DFT results

compound	space group	system	method	remark	result	observed
V₂Zn₂Ga	Cmcm	-	r2SCAN	-	V 3d PDOS at EF (states/eV/V atom) 0.73; Zn 3d PDOS at EF (states/eV/Zn atom) 0.006; Ga 4s PDOS at EF (states/eV/Ga atom) 0.004; Ga 4p PDOS at EF (states/eV/Ga atom) 0.13	-
Co₃TeO₈	P6₃mc	-	r²SCAN+U	-	valence-band effective DOS at room temperature 5.2e+20 per cm³; splitting between the top valence band and the next same-spin band 0.00 eV; E_VBM − E_VBM(opposite spin) 0.28 eV	-
ZB gallium arsenide	-	defect pair of a Ga vacancy and an O dopant on an As site (V_Ga–O_As)	HSE06	the host may rearrange around O_As(-1); v_Ga can rearrange into a lower defect	association energy (Fermi level at the conduction band minimum, energy cost of separating the pair) 1.26 eV	-
cotunnite hafnium oxide	Pnma	ε_biax = +3% in the (001) plane	HSE06+BSE	-	RI at 589 nm (incl. excitons) 2.358	unstrained HfO2 (phase not stated): refractive index = 2.08 (at 600 nm, 298 K)
ZrSeS	P-4m2	under uniaxial strain of +1% in the [100] direction, other dimensions fixed	PET-MAD-S 1.6 (machine-learned potential)	-	strain energy 0.617 meV/atom; uniaxial stress σ (positive in tension) 0.794 GPa	-
MgPd₆Ga	Cmmm	-	r2SCAN	-	computed Eg 0.00 eV	-
UAu2Al2	P4/nmm	-	r2SCAN	-	aluminum 3p occupation number per atom 2.3; normalized first moment of the occupied Al 3p projected density of states about EF -3.23 eV	-
Cu₁₀Co₄MnSn₅S₂₀	I-4	-	r2SCAN	-	Co spin moment magnitude (with SOC) 2.25 Bohr magnetons; Mn spin moment magnitude (with SOC) 4.13 Bohr magnetons	-
TiRhPtAl	I-4m2	-	r2SCAN	-	imaginary part of the interband dielectric function at 3 eV 24; imaginary part of the interband dielectric function at 5 eV 8.6	-
K2NiRh3F12	R-3m	-	r²SCAN+U	-	fluorine 2p occupation number per atom 5.6; normalized first moment of the occupied F 2p projected density of states about EF -6.18 eV	-
CrMn/a-Al₂O₃	-	-	r²SCAN with HSE06 band edges	a learned potential made the glass; doubtful	p-type Schottky barrier 4.356 eV	-
Pt₂B	P6₃/mmc	-	MACE-MPA-0 (a learned potential that was trained on PBE), at its own relaxed structure and not DFT's	-	mean atomic volume 13.2 Å3/atom	-